Simulation summary

r2SCAN and r2SCAN+rVV10 predicts that LiInSe2 [Pna21] (remark: signs depend on the cell's orientation) has an ionic part of the EO coefficient r33 of -0.05 pm/V, an ionic part of the EO coefficient r23 of 0.40 pm/V, an ionic part of the EO coefficient r51 of 0.23 pm/V, an ionic part of the EO coefficient r13 of -0.04 pm/V and an ionic part of the EO coefficient r42 of -0.04 pm/V.

r2SCAN and r2SCAN+rVV10 predicts that LiTcO₄·3H₂O [P6₃mc] (remark: signs depend on the cell's orientation) has an ionic part of the EO coefficient r13 of -0.27 pm/V, an ionic part of the EO coefficient r33 of 0.57 pm/V and an ionic part of the EO coefficient r51 of 0.30 pm/V.

r²SCAN gives AuSiAs [C2] (remark: signs depend on the cell's orientation) an ionic part of the EO coefficient r32 of -0.05 pm/V, an ionic part of the EO coefficient r43 of 0.22 pm/V, an ionic part of the EO coefficient r12 of -0.16 pm/V, an ionic part of the EO coefficient r61 of 0.02 pm/V, an ionic part of the EO coefficient r41 of -0.01 pm/V and an ionic part of the EO coefficient r63 of 0.25 pm/V.

r²SCAN gives silver indium disulfide [Pna2₁] (remark: signs depend on the cell's orientation) an ionic part of the EO coefficient r33 of -2.22 pm/V, an ionic part of the EO coefficient r23 of 1.48 pm/V, an ionic part of the EO coefficient r13 of 1.33 pm/V, an ionic part of the EO coefficient r51 of 1.17 pm/V and an ionic part of the EO coefficient r42 of 1.07 pm/V.

r2SCAN and r2SCAN+rVV10 predicts that AgIn3Se5 [P1] (remark: signs depend on the cell's orientation) has an ionic part of the EO coefficient r62 of -0.96 pm/V, an ionic part of the EO coefficient r21 of -0.83 pm/V, an ionic part of the EO coefficient r53 of 1.26 pm/V, an ionic part of the EO coefficient r41 of 0.64 pm/V, an ionic part of the EO coefficient r63 of 0.68 pm/V and an ionic part of the EO coefficient r31 of 0.87 pm/V.

r²SCAN gives ZnTiS₃O₁₂ [R3c] (remark: signs depend on the cell's orientation) an ionic part of the EO coefficient r13 of -3.80 pm/V, an ionic part of the EO coefficient r33 of 2.95 pm/V, an ionic part of the EO coefficient r22 of -2.22 pm/V and an ionic part of the EO coefficient r51 of -0.63 pm/V.

r2SCAN and r2SCAN+rVV10 gives ZnCaSrSbAs [Cmc2₁] (remark: signs depend on the cell's orientation) an ionic part of the EO coefficient r42 of 0.41 pm/V, an ionic part of the EO coefficient r23 of -0.16 pm/V, an ionic part of the EO coefficient r13 of -0.25 pm/V, an ionic part of the EO coefficient r51 of 0.11 pm/V and an ionic part of the EO coefficient r33 of 1.37 pm/V.

r²SCAN gives chalcopyrite BeSiAs₂ (remark: signs depend on the cell's orientation) an ionic part of the EO coefficient r63 of 0.33 pm/V and an ionic part of the EO coefficient r41 of 0.38 pm/V.